Simulation summary

Hf2NiPdCu2In2 in P-4m2
functional: r2SCAN meta-GGA
unscreened intraband plasma energy: 3.90 eV
minimum Drude plasma frequency over polarization directions: 3.77 eV
energy of the lowest plasmon mode: 13.47 eV
−ε_1/ε_2 at 633 nm: 0.12
percentage of solar radiation absorbed by an opaque slab: 49 %
T_lum (film thickness 10 nm): 36 %